DFT results

r2SCAN run on NaLi₃BaB₆O₁₂ in R-3, (10-11) face, terminated by O over Li, B, O, O and 2 O finished: surface energy = 0.84 J m⁻²